First-principles data

Ba2TaO4 [I4/mmm, no. 139] / isotropic Eliashberg theory in r2SCAN / isotropic Eliashberg T_c (r2SCAN) 0.2 K